Calculated properties

| Compound | Space group | Theory | Result |
|---|---|---|---|
| C25H35NO4 | P1 | r²SCAN+rVV10 | electron effective mass along b 4.6 m0 |
| CaZnC₂O₆ | #148 | DFT (r2SCAN) | static k value 9.3 |